Computed values

We ran BEEF-vdW on boron monosulfide (space group P6$_{3}$mc) (remark: doubtful) and found that its average Fermi velocity is 6.702 10⁵ m/s.